DFT results

CoIrGe₂ in P2₁/m, monoclinic was studied in r2SCAN, where its density equals 11.41 g/cm³, its formation energy ΔEcp relative to the most competing phases equals 30 meV per atom, its atomization energy per atom equals 5.11 eV/atom and its DOS(EF) equals 0.30 per eV per atom.